HSE06 predicts that Ba₂TiMnSe₆ (P-3m1) (under biaxial strain of +0.75% in the (0001) plane) (remark: not the ground state) has a calculated band gap of 0.0 eV.

r2SCAN with HSE06 band edges gives a missing O atom (V_O) in double perovskite Ba₂InTaO₆ (remark: further charges may be stable) an emission width at 300 K (hole capture at charge +1) of 0.64 eV.

r2SCAN + SOC predicts that valence-band holes in C₄H₁₂CaO₁₀ (P-1) (remark: The holes are so heavy that they may hop rather than move in bands, which the calculation assumes) has a Seebeck coefficient at 600 K (doping 1e+18 per cm³) of 738 μV/K, a Seebeck coefficient at 600 K (doping 1e+19 per cm³) of 540 μV/K, a Seebeck coefficient at 600 K (doping 1e+20 per cm³) of 341 μV/K and a Seebeck coefficient at 600 K (doping 1e+21 per cm³) of 137 μV/K.

r2SCAN+rVV10 predicts that amorphous Al₂O₃-doped HfO₂ (11.1 mol% Al₂O₃) (remark: a learned potential made the glass) has a Cahill-Pohl minimum thermal conductivity at 300 K of 0.98 W/(m K), a Cahill-Pohl minimum thermal conductivity at high temperature of 1.1 W/(m K), a longitudinal speed of sound of 5.00 km/s and a transverse speed of sound of 2.65 km/s.

r2SCAN shifted to the HSE06 gap predicts that half-Heusler ZrRhSb has a direct absorption at 589 nm of 0.00 per μm and an efficiency of an ideal solar cell 0.5 μm thick by direct absorption of 7.0 %.

r2SCAN + SOC gives FrCuH₄ (C2/m) a valence spin splitting of 0.00 meV, a valence spin splitting coefficient α of 0.00 eV Å, a conduction spin splitting of 0.00 meV and a conduction spin splitting coefficient α of 0.00 eV Å.

r2SCAN gives Pt₂RhSi (Fmmm) a calculated band gap of 0.0 eV.

r2SCAN+rVV10 predicts that cubic Ag₂O (100) with a TiO₂ (100) (P4₂/mnm) overlayer has a shortest distance across of 1.80 Å and an interface dipole of 1.85 eV.

r2SCAN gives Nb₃Mn₈Ir (P3m1) a bulk modulus of 109 GPa.

r2SCAN gives ZrTiZnN (Cmcm) a unscreened plasma energy of free electrons of 3.08 eV, a least unscreened plasma energy over polarisations of 2.37 eV, a lowest plasmon of 15.79 eV, a sunlight absorbed by an opaque piece of 45 %, a daylight through a 10 nm film of 23 % and a width of hyperbolic range of 0.00 eV.

r2SCAN gives TaW₂Mo (Pmmm) a mean Bader charge (Ta) of 0.75 e, a mean Bader charge (W) of -0.29 e and a mean Bader charge (Mo) of -0.16 e.

r2SCAN predicts that LiGa(PO₄)F (P-1) has a hole mass (at 13° from b) of 2.2 m_e, a hole mass (at 20° from [111]) of 4.5 m_e and a hole mass (at 11° from [10−1]) of 31 m_e.